## BaCd (Pm-3m), spin-orbit: if heavy
r2SCAN results
electron-phonon resistivity at 300 K along the direction of highest conductivity: 26.56 micro-ohm cm
resistivity anisotropy ρ$_{max}$/ρ$_{min}$: 1.00
phonon-limited resistivity at 77 K from the Ziman formula (r2SCAN, including any spin-orbit correction): 6.20 micro-ohm cm
(1/ρ)(dρ/dT) of the phonon-limited resistivity at 300 K in r2SCAN with any SOC correction: 0.338 % per K
Drude relaxation time at 300 K (r2SCAN, with any spin-orbit correction): 8.7 fs
ω$_{p}$ (r2SCAN + SOC correction, if any): 4.60 eV